Simulation summary

Crystal	Symmetry	Case	Theory	Remark	Result
CuBS2	I-42d	Cu vacancy (V_{Cu}), under the most favorable growth conditions for the defect	r²SCAN with HSE06 band edges	-	formation energy E_f of the defect with charge 0 for a Fermi level at the top of the valence band 0.79 eV; formation energy E_f of the defect with charge -1 for a Fermi level at the top of the valence band 0.92 eV
Ca3Ga2P4	C2/c	Ga-on-Ca antisite (Ga_{Ca}), Wyckoff position 4e (0, 0.1, 0.25), at the chemical potential limit most favorable to the defect	r²SCAN with HSE06 band edges	further charges may be stable	formation energy E_f of the defect with charge +1 for a Fermi level at the top of the valence band 1.36 eV; formation energy E_f of the defect with charge 0 for a Fermi level at the top of the valence band 1.87 eV; formation energy E_f of the defect with charge -1 for a Fermi level at the top of the valence band 2.50 eV
ScSbSe3	P21/m	Mg-on-Sc substitution (Mg_{Sc}), under the most favorable growth conditions for the defect	r²SCAN+rVV10 with HSE06 band edges	-	formation energy E_f of the defect with charge 0 for a Fermi level at the top of the valence band 0.06 eV; formation energy E_f of the defect with charge -1 for a Fermi level at the top of the valence band 0.09 eV
sulvanite-type copper tantalum telluride	-	N-on-Te substitution (N_{Te}), under the most favorable growth conditions for the defect	r²SCAN+rVV10 with HSE06 band edges	-	formation energy E_f of the defect with charge 0 for a Fermi level at the top of the valence band 2.75 eV; formation energy E_f of the defect with charge -1 for a Fermi level at the top of the valence band 2.94 eV
Ba2PtZrO6	Fm-3m	Cr-on-Zr substitution (Cr_{Zr}), under the most favorable growth conditions for the defect	r²SCAN with HSE06 band edges	further charges may be stable	formation energy E_f of the defect with charge +1 for a Fermi level at the top of the valence band 1.30 eV; formation energy E_f of the defect with charge 0 for a Fermi level at the top of the valence band 2.18 eV; formation energy E_f of the defect with charge -1 for a Fermi level at the top of the valence band 3.49 eV
rutile GeO2	P42/mnm	interstitial Li, in the growth that favours it most	r²SCAN with HSE06 band edges	-	formation energy E_f of the defect with charge +1 for a Fermi level at the top of the valence band -1.28 eV; formation energy E_f of the defect with charge 0 for a Fermi level at the top of the valence band 2.43 eV
MgBeSe2	I-42d	Be self-interstitial (Be_{i}), under the most favorable growth conditions for the defect	r²SCAN with HSE06 band edges	-	formation energy E_f of the defect with charge +2 for a Fermi level at the top of the valence band -1.63 eV; formation energy E_f of the defect with charge +1 for a Fermi level at the top of the valence band 1.05 eV; formation energy E_f of the defect with charge 0 for a Fermi level at the top of the valence band 3.38 eV; formation energy E_f of the defect with charge -1 for a Fermi level at the top of the valence band 7.30 eV; formation energy E_f of the defect with charge -2 for a Fermi level at the top of the valence band 11.27 eV
Ti3W(PO4)6	R3	Ti vacancy (V_{Ti}), Wyck. 3a, frac. coords. 0 0 0.22, most defect-favoring growth limit	r²SCAN with HSE06 band edges	further charges may be stable	formation energy E_f of the defect with charge -2 for a Fermi level at the top of the valence band 13.26 eV; formation energy E_f of the defect with charge -3 for a Fermi level at the top of the valence band 15.28 eV; formation energy E_f of the defect with charge -4 for a Fermi level at the top of the valence band 17.76 eV